formula	symmetry	system	functional	remark	result
C8H20AlNO	P-1	-	r2SCAN+rVV10	-	elastic constant (C44) 6.4 GPa; elastic constant (C55) 5.8 GPa; elastic constant (C66) 4.9 GPa; elastic constant (C14) 1.6 GPa; elastic constant (C15) 2.3 GPa; elastic constant (C16) 0.8 GPa
cubic intermetallic MgCu2In	Fm-3m	-	DFT-r2SCAN	-	lattice constant a 6.296 Å; density 7.085 g/cm³; mean distance to the nearest neighbour 2.726 Å; shortest distance between two atoms 2.726 Å
CrMn2Zn	Fm-3m	-	DFT-r2SCAN	-	site moments (Cr) -3.20 μB; site moments (Mn) 3.72 μB
cubic C3NTi4	Pm-3m	S(i)	DFT-r2SCAN	-	change of the cell's net moment with one S atom added 0.00 μB
cubic Fr2NaIrF6 (francium sodium iridium fluoride)	Fm-3m	-	r2SCAN shifted to the HSE06 gap with spin–orbit coupling	-	refractive index at long wavelengths 1.62; electronic permittivity 2.64; refractive index at 589 nm 1.64; Abbe number 73; onset of direct absorption at 1 per μm 7.75 eV; theoretical onset above band gap 3.64 eV
tetragonal HgBeTe2 (mercury beryllium telluride)	I-42d	(101) face, terminated by a half layer of Hg, with Te beneath, from the bulk band edges	r2SCAN+rVV10	-	surface electron affinity 3.8 eV
h-BN	-	Al(B)–V(N) pair	DFT-HSE06	Al_B–v_N(-1) has rearranged away from the named sites; shallow levels aren't counted	lowest stable charge -1 e
orthorhombic F6NO2Pd	Cmmm	at 1.5 GPa	r2SCAN+D3(BJ)	-	lowest optical phonon at the zone centre (negative if imaginary) -31.56 cm⁻¹
orthorhombic CsPPbS4	Pnma	-	r2SCAN+rVV10	-	elastic constant (C44) 0.3 GPa; elastic constant (C55) 2.8 GPa; elastic constant (C66) 10.1 GPa
orthorhombic intermetallic Ca2RuPdSn4	Amm2	-	DFT-r2SCAN	-	states at Fermi level with spin-orbit coupling 0.39 per eV per atom
monoclinic intermetallic NbFePt3	C2/c	-	r2SCAN with spin–orbit coupling	-	orbital moments (spins along b, Nb) 0.004 μB
Ba2GeTe2S2	P21/m	-	r2SCAN with spin–orbit coupling	The undoped crystal's own electrons and holes change the coefficient by 10 μV/K or more up to 10¹⁸ per cm³ at 900 K, and the second set's often at heavier doping and lower temperature too. Those values hang on the gap, and on giving electrons and holes the same relaxation time. r2SCAN usually makes a gap too narrow. HSE06 gives these bands a gap of 1.49 eV	undoped Seebeck coefficient (best conducting, 600 K) -728 μV/K; undoped Seebeck coefficient (best conducting, 900 K) -580 μV/K; undoped Seebeck coefficient (second, 600 K) 592 μV/K; undoped Seebeck coefficient (second, 900 K) 414 μV/K; undoped Seebeck coefficient (third, 600 K) 206 μV/K; undoped Seebeck coefficient (third, 900 K) 118 μV/K